Simulation summary

r2SCAN meta-GGA gives Y₆N₅ (space group C2/m) a ratio of absorption cross-section to particle volume for a small sphere suspended in water at wavelengths of 400 to 700 nm of 12 μm²/μm³ and a ratio of absorption cross-section to particle volume for a small sphere suspended in water at wavelengths of 700 to 1350 nm of 15 μm²/μm³.

r²SCAN+rVV10 predicts that TlYMgBr6 (space group P-31c) has a Mg NQCC (absolute value) of 0.588 MHz, a highest pure quadrupole resonance frequency of magnesium of 0.177 MHz, a principal EFG component Vzz at the Br site of -10.7 ×10²¹ V/m², an EFG asymmetry parameter η at the Br site of 0.11, a Br NQCC (absolute value) of 79.7 MHz and a highest pure quadrupole resonance frequency of bromine of 39.9 MHz.

r²SCAN+rVV10 predicts that tetragonal InGaAs₂(001) [zincblende (100)]/tetragonal Ga₂AsP(100) [zincblende (110)] has a work per unit area to separate the interface into two free surfaces of 0.86 J m-2, a minimum interfacial distance of 2.35 Å and an interface dipole potential step ΔV of -1.02 eV.

BEEF-vdW gives MgAg3 (space group P63/mmc) (remark: doubtful: it includes the strain energy of another functional's geometry) a ΔEf of -0.12 eV atom⁻¹.

r2SCAN meta-GGA gives CaIr2Ga2 (space group P4/nmm) a G-modulus of 35.3 GPa, a modulus of elasticity in tension of 97.4 GPa, a ν of 0.38, a theoretical density of 10.3 g cm⁻³, a bulk modulus B of 132 GPa and an AU of 0.17.

r²SCAN+U gives Yb-211 (BaYb₂CuO₅) a Cu NQCC (absolute value) of 69.9 MHz and a highest pure quadrupole resonance frequency of copper of 34.9 MHz.

r2SCAN meta-GGA gives RbAl₆Si₂F₂₇ (space group R32) a ΔEf of -3.69 eV atom⁻¹.

HSE06+SOC gives electron transport in Ag₂MgSnSe₄ (space group I4̄2m) a maximum PF/τ at 300 K of 1.5 ×10¹⁰ W/(m K² s), a maximum PF/τ at 600 K of 4.0 ×10¹⁰ W/(m K² s) and a maximum PF/τ at 900 K of 8.0 ×10¹⁰ W/(m K² s).

GAM predicts that TiIr (space group Cmmm) (+0.75% biaxial strain in the (001) plane) has a lowest Γ-point phonon frequency excluding acoustic modes (imaginary reported as negative) of 90.92 cm-1.

DFT (PBEsol) gives TiCrNiAl (space group F4̄3m) a lowest Γ-point phonon frequency excluding acoustic modes (imaginary reported as negative) of 215.9 cm-1.

r2SCAN meta-GGA gives Y₂Mg₃In (space group Fmmm) an average Bader volume per Y atom of 21.5 Å^3, an average Bader volume per Mg atom of 15.2 Å^3 and an average Bader volume per In atom of 47.6 Å^3.

r²SCAN+rVV10 gives W₃MoTe₄Se₄ (space group P6̄m2) an in-plane (ab) electron effective mass of 0.47 mₑ.

PBEsol+SOC gives Ta₈Rh (space group I4/mmm) a relative increase in electrical resistivity with temperature at 300 K of 0.35 % per K, a resistivity ρ at T = 77 K of 3.7 μΩ·cm, a 8 nm wire resistivity at 300 K along the best of three axes of 18 μΩ·cm, a current-weighted average electron MFP ⟨ℓ⟩ at 300 K of 5.1 nm, a Drude lifetime τD at T = 300 K of 8.9 fs and a carrier thermal conductivity at 300 K according to the Wiedemann–Franz law of 34 W/(m·K).

r2SCAN meta-GGA predicts that ZrPdAl (space group Pnma) has an on-site magnetic moment m_Zr of 0.26 μB and an on-site magnetic moment m_Pd of 0.08 μB.

HSE06 hybrid DFT gives AgCuSn2Se4 (space group Fmm2) a calculated energy gap of 0.00 eV.

r2SCAN meta-GGA gives Ca₂RhPt₃Al₄ (space group P4̄m2) a ρλ figure of merit along the worst transport axis of 24.0 ×10⁻¹⁶ Ω m².

r²SCAN+rVV10 predicts that CsGeP (space group P63mc) has an energy above the convex hull of 109 meV atom⁻¹, a cohesion energy of 3.13 eV atom⁻¹ and a theoretical density of 4.62 g cm⁻³.

r2SCAN meta-GGA gives a chemically disordered alloy of (Ta₀.₇₅Fe₀.₂₅)₂B (space group I4/mcm) (remark: The cell didn't keep the structure that is given, since the atoms of one kind of site moved 0.27 Å together, so its values are those of a distorted form) an enthalpy of mixing of 119.8 meV atom⁻¹, a solid-solution interaction parameter W of 0.958 eV per shared site, a net spin magnetic moment per atom of 0.36 μB per atom, a theoretical density of 13.55 g cm⁻³ and a unit-cell volume increase over the Vegard value of 2.5 %.

r2SCAN meta-GGA gives LaCo₂SnN (space group Cmcm) a Co NQCC (absolute value) of 52.6 MHz, a highest pure quadrupole resonance frequency of cobalt of 11.3 MHz, a principal EFG component Vzz at the Sn site of -5.12 ×10²¹ V/m², an EFG asymmetry parameter η at the Sn site of 0.89, a principal EFG component Vzz at the N site of -1.72 ×10²¹ V/m² and an EFG asymmetry parameter η at the N site of 0.18.

LAK predicts that AuAg2In (space group P4/mmm) has a DOS within ~0.2 eV of EF of 0.268 states/eV per atom and a ⟨vF⟩ of 12.70 10⁵ m/s.

r2SCAN meta-GGA gives the (100) surface of CaB3O5(OH) (space group Pna21) (ending in O over H, from the bulk band edges) an E_vac − E_CBM of 1.08 eV.

r2SCAN meta-GGA gives La₂RhPtZn₄ (space group Amm2) a plasma frequency of 4.03 eV, a √⟨v_F²⟩ of 5.23 ×10⁵ m/s, a λ × ρ0 of 16.9 ×10⁻¹⁶ Ω m², a minimum plasma energy ħω_p of 3.32 eV, a largest intraband plasma frequency of 4.90 eV and a product of bulk resistivity and mean free path (ρ0λ) along the optimal axis of 11.5 ×10⁻¹⁶ Ω m².

r2SCAN meta-GGA predicts that Y₃CoCu (space group C2/m) has a net magnetization of 0.00 μB per atom.

HSE06 hybrid DFT predicts that LaCm₃(PO₄)₄ (space group Cm) has a calculated energy gap of 6.93 eV.

r²SCAN+U predicts that Cu₄VCl₆F (space group Cm) has a volume per atom of 21.1 Å3/atom.

r2SCAN meta-GGA predicts that ordered InAs₀.₂₅Sb₀.₇₅ (space group Pmm2) (+2% biaxial strain in the (001) plane) has a calculated energy gap of 0.00 eV.

r2SCAN meta-GGA predicts that Ca₂Pd₂Au (space group Immm) has a ratio of absorption cross-section to particle volume for a small sphere suspended in water at wavelengths of 400 to 700 nm of 22 μm²/μm³ and a ratio of absorption cross-section to particle volume for a small sphere suspended in water at wavelengths of 700 to 1350 nm of 8.5 μm²/μm³.

PBEsol+U predicts that Ca6MoO8 (space group I4/mmm) has a DOS within ~0.4 eV of EF of 0.252 states/eV per atom, a spin polarization near the Fermi level of 100 % and a max. atomic spin moment ms of 1.836 μB.

r²SCAN+DMFT at 600 K with a fixed double counting, paramagnetic, from the conductivity under 0.5 eV gives Mn₂FeB₂ (space group P4/mbm) a plasma energy ħω_p from σ1(ω) below 0.5 eV in dynamical mean-field theory of 4.61 eV.

r2SCAN meta-GGA gives Mn₆Ge₂CN (space group P4̄m2) a shortest Mn–C distance of 1.96 Å, a shortest Mn–N distance of 1.97 Å and a shortest Mn–Ge distance of 2.71 Å.

r²SCAN+rVV10 gives K₂PuAl₂Sb₄ (space group C2/m) a calculated energy gap of 0.12 eV.

r2SCAN meta-GGA gives a neutral Rh vacancy (V_Rh) in Sc₂Rh₅SiB₂ (space group P4/mbm) (site 2c at 0 0.5 0.5, Rh-rich) an unrelaxed defect formation energy of 2.80 eV and a total magnetic moment change ΔM of 0.0 μB.